{"formula": "RbNbO2Cl2", "sg": "No. 38", "xc": "r2SCAN meta-GGA", "magnetic moment per formula unit [μB]": 0.00}
{"formula": "orthorhombic chromium monoarsenide", "xc": "r2SCAN meta-GGA", "remark": "other calculations of this phase find no net moment", "net moment per formula unit [μB]": 2.59}
{"formula": "K2NbO3(OH)", "sg": "No. 8", "xc": "r2SCAN meta-GGA", "magnetic moment [μB/formula unit]": 0.00}
{"formula": "V2Tc", "sg": "I4/mmm", "xc": "r2SCAN meta-GGA", "net magnetisation [μB per formula unit]": 0.00}
{"formula": "EuVO2(SeO3)2", "sg": "No. 2", "xc": "r2SCAN meta-GGA", "total spin moment per formula unit [μB]": 6.0}
{"formula": "Cu2FeCrS4", "sg": "No. 121", "xc": "r2SCAN meta-GGA", "net moment [μB/formula unit]": 2.0}
{"formula": "Cs3Fe2ZnF9", "sg": "No. 194", "xc": "PBE+U", "total magnetic moment [μB per formula unit]": 0.00}
{"formula": "LiSiB3", "sg": "R-3m", "xc": "r2SCAN meta-GGA", "net moment [μB/formula unit]": 0.00}